Q: What does r2SCAN+rVV10 give for P4₂/nmc HfO₂ (100)/P2₁3 FeSi (110)?
A: The work of separation is 1.61 J/m², the shortest distance across is 1.71 Å and the interface dipole is -2.33 eV.

Task: estimate the r2SCAN+U result for Ca₂MgFe(CO₃)₄ [P1̄].
Answer: net moment 0.20 μB per atom

Task: estimate the r²SCAN result for the (111) face of Heusler YPd₂Sn (outermost layer half a plane of Sn, subsurface Pd).
Answer: tensile surface stress averaged over directions 1.1 N/m

Q: What does r²SCAN give for Bi₂(SeO₃)₂(SeO₄) [C2/c]?
A: The mean linear thermal expansion at 300 K is 12.6 ppm/K, the mean linear thermal expansion from 300 to 1000 K is 13.5 ppm/K, the fully quasi harmonic thermal expansion at 300 K is 13.7 ppm/K, the mean Gruneisen parameter at 300 K is 0.57, the thermal pressure at 300 K is 1.2 MPa/K and the zero point swelling is 0.58 % of volume.